{"formula": "Sc-Au-Zn compound Sc₃Au₉Zn₂", "sg": "Immm", "xc": "DFT-r2SCAN", "interband part of Im ε(ω) at a photon energy of 0.5 eV": 121, "interband part of Im ε(ω) at a photon energy of 0.75 eV": 66, "interband part of Im ε(ω) at a photon energy of 1 eV": 40, "interband part of Im ε(ω) at a photon energy of 1.25 eV": 29, "interband part of Im ε(ω) at a photon energy of 1.5 eV": 21, "interband part of Im ε(ω) at a photon energy of 2 eV": 13}
{"formula": "ordered YCu₂Ga₁.₅Al₀.₅", "sg": "P4̄m2", "xc": "DFT-r2SCAN", "interband part of Im ε(ω) at a photon energy of 3 eV": 10, "interband part of Im ε(ω) at a photon energy of 5 eV": 8.6}
{"formula": "Sr-Pt-Sn compound Sr₂PtSn₆", "sg": "P3̄m1", "xc": "DFT-r2SCAN", "interband part of Im ε(ω) at a photon energy of 0.5 eV": 54, "interband part of Im ε(ω) at a photon energy of 0.75 eV": 48, "interband part of Im ε(ω) at a photon energy of 1 eV": 40, "interband part of Im ε(ω) at a photon energy of 1.25 eV": 33, "interband part of Im ε(ω) at a photon energy of 1.5 eV": 28, "interband part of Im ε(ω) at a photon energy of 2 eV": 20}
{"formula": "Mg-Ir-Al compound MgIr₄Al₃", "sg": "P4/mmm", "xc": "DFT-r2SCAN", "interband part of Im ε(ω) at a photon energy of 0.5 eV": 24, "interband part of Im ε(ω) at a photon energy of 0.75 eV": 14, "interband part of Im ε(ω) at a photon energy of 1 eV": 9.0, "interband part of Im ε(ω) at a photon energy of 1.25 eV": 8.4, "interband part of Im ε(ω) at a photon energy of 1.5 eV": 13, "interband part of Im ε(ω) at a photon energy of 2 eV": 14}
{"formula": "barium magnesium gold antimonide (Ba₂MgAu₃Sb₄)", "sg": "P4̄m2", "xc": "r2SCAN+rVV10", "interband part of Im ε(ω) at a photon energy of 0.5 eV": 22, "interband part of Im ε(ω) at a photon energy of 0.75 eV": 12, "interband part of Im ε(ω) at a photon energy of 1 eV": 8.9, "interband part of Im ε(ω) at a photon energy of 1.25 eV": 8.1, "interband part of Im ε(ω) at a photon energy of 1.5 eV": 11, "interband part of Im ε(ω) at a photon energy of 2 eV": 14}
{"formula": "Zr-Ni-Ga compound ZrNi₂Ga₅", "sg": "I4/mmm", "xc": "DFT-r2SCAN", "interband part of Im ε(ω) at a photon energy of 0.5 eV": 36, "interband part of Im ε(ω) at a photon energy of 0.75 eV": 36, "interband part of Im ε(ω) at a photon energy of 1 eV": 34, "interband part of Im ε(ω) at a photon energy of 1.25 eV": 26, "interband part of Im ε(ω) at a photon energy of 1.5 eV": 27, "interband part of Im ε(ω) at a photon energy of 2 eV": 26}
{"formula": "Mg-Zr-Cu compound MgZrCu", "sg": "P6̄2m", "xc": "DFT-r2SCAN", "interband part of Im ε(ω) at a photon energy of 3 eV": 8.9, "interband part of Im ε(ω) at a photon energy of 5 eV": 7.4}
{"formula": "palladium platinum silicide (PdPt₃Si₄)", "sg": "Pm", "xc": "DFT-r2SCAN", "interband part of Im ε(ω) at a photon energy of 3 eV": 17, "interband part of Im ε(ω) at a photon energy of 5 eV": 11}
{"formula": "Ca6Mg5Ga", "sg": "Immm", "xc": "DFT-r2SCAN", "interband part of Im ε(ω) at a photon energy of 0.5 eV": 52, "interband part of Im ε(ω) at a photon energy of 0.75 eV": 17, "interband part of Im ε(ω) at a photon energy of 1 eV": 8.7, "interband part of Im ε(ω) at a photon energy of 1.25 eV": 12, "interband part of Im ε(ω) at a photon energy of 1.5 eV": 12, "interband part of Im ε(ω) at a photon energy of 2 eV": 12}
{"formula": "Ba-Mg-Zn compound Ba₃Mg₈Zn₃", "sg": "Immm", "xc": "DFT-r2SCAN", "interband part of Im ε(ω) at a photon energy of 3 eV": 7.1, "interband part of Im ε(ω) at a photon energy of 5 eV": 2.5}
{"formula": "SrIr2Zn5", "sg": "Immm", "xc": "DFT-r2SCAN", "interband part of Im ε(ω) at a photon energy of 3 eV": 7.6, "interband part of Im ε(ω) at a photon energy of 5 eV": 4.8}
{"formula": "NiGa", "sg": "C2/m", "xc": "DFT-r2SCAN", "interband part of Im ε(ω) at a photon energy of 3 eV": 10, "interband part of Im ε(ω) at a photon energy of 5 eV": 12}
{"formula": "calcium rhodium silver antimonide (Ca₂Rh₄AgSb₃)", "sg": "P4̄m2", "xc": "DFT-r2SCAN", "interband part of Im ε(ω) at a photon energy of 0.5 eV": 60, "interband part of Im ε(ω) at a photon energy of 0.75 eV": 37, "interband part of Im ε(ω) at a photon energy of 1 eV": 34, "interband part of Im ε(ω) at a photon energy of 1.25 eV": 28, "interband part of Im ε(ω) at a photon energy of 1.5 eV": 21, "interband part of Im ε(ω) at a photon energy of 2 eV": 13}
{"formula": "PdIn2", "sg": "I4/mcm", "xc": "DFT-r2SCAN", "interband part of Im ε(ω) at a photon energy of 3 eV": 11, "interband part of Im ε(ω) at a photon energy of 5 eV": 5.1}
{"formula": "Pd-Pt-Cu compound PdPt₆Cu₅", "sg": "P2/m", "xc": "DFT-r2SCAN", "interband part of Im ε(ω) at a photon energy of 3 eV": 11, "interband part of Im ε(ω) at a photon energy of 5 eV": 4.6}
{"formula": "Ti-Rh-Ir compound TiRh₂Ir", "sg": "P4/mmm", "xc": "DFT-r2SCAN", "interband part of Im ε(ω) at a photon energy of 0.5 eV": 38, "interband part of Im ε(ω) at a photon energy of 0.75 eV": 36, "interband part of Im ε(ω) at a photon energy of 1 eV": 42, "interband part of Im ε(ω) at a photon energy of 1.25 eV": 45, "interband part of Im ε(ω) at a photon energy of 1.5 eV": 33, "interband part of Im ε(ω) at a photon energy of 2 eV": 44}
{"formula": "Ca-Sc-Pt-Ga compound Ca₂ScPt₄Ga₃", "sg": "P4̄m2", "xc": "DFT-r2SCAN", "interband part of Im ε(ω) at a photon energy of 3 eV": 7.9, "interband part of Im ε(ω) at a photon energy of 5 eV": 6.8}
{"formula": "vanadium silicide (VSi)", "sg": "P2₁3", "xc": "DFT-r2SCAN", "interband part of Im ε(ω) at a photon energy of 0.5 eV": 54, "interband part of Im ε(ω) at a photon energy of 0.75 eV": 38, "interband part of Im ε(ω) at a photon energy of 1 eV": 33, "interband part of Im ε(ω) at a photon energy of 1.25 eV": 29, "interband part of Im ε(ω) at a photon energy of 1.5 eV": 27, "interband part of Im ε(ω) at a photon energy of 2 eV": 19}
{"formula": "Au5In6", "sg": "C2/m", "xc": "DFT-r2SCAN", "interband part of Im ε(ω) at a photon energy of 3 eV": 6.1, "interband part of Im ε(ω) at a photon energy of 5 eV": 2.9}
{"formula": "lanthanum palladium indium phosphide (LaPd₅InP₂)", "sg": "P4/mmm", "xc": "DFT-r2SCAN", "interband part of Im ε(ω) at a photon energy of 3 eV": 8.9, "interband part of Im ε(ω) at a photon energy of 5 eV": 6.7}
{"formula": "Ag-Ga compound Ag₅Ga₇", "sg": "C2/m", "xc": "DFT-r2SCAN", "interband part of Im ε(ω) at a photon energy of 0.5 eV": 179, "interband part of Im ε(ω) at a photon energy of 0.75 eV": 107, "interband part of Im ε(ω) at a photon energy of 1 eV": 63, "interband part of Im ε(ω) at a photon energy of 1.25 eV": 43, "interband part of Im ε(ω) at a photon energy of 1.5 eV": 30, "interband part of Im ε(ω) at a photon energy of 2 eV": 23}
{"formula": "K2Mg5In3", "sg": "I4/mmm", "xc": "DFT-r2SCAN", "interband part of Im ε(ω) at a photon energy of 3 eV": 7.4, "interband part of Im ε(ω) at a photon energy of 5 eV": 1.1}
{"formula": "ordered Sr₀.₅Ca₀.₅ZnGa", "sg": "P3̄m1", "xc": "DFT-r2SCAN", "interband part of Im ε(ω) at a photon energy of 0.5 eV": 13, "interband part of Im ε(ω) at a photon energy of 0.75 eV": 22, "interband part of Im ε(ω) at a photon energy of 1 eV": 20, "interband part of Im ε(ω) at a photon energy of 1.25 eV": 33, "interband part of Im ε(ω) at a photon energy of 1.5 eV": 28, "interband part of Im ε(ω) at a photon energy of 2 eV": 21}
{"formula": "Zr-Fe compound Zr₅Fe₃", "sg": "P4/mmm", "xc": "DFT-r2SCAN", "interband part of Im ε(ω) at a photon energy of 3 eV": 19, "interband part of Im ε(ω) at a photon energy of 5 eV": 11}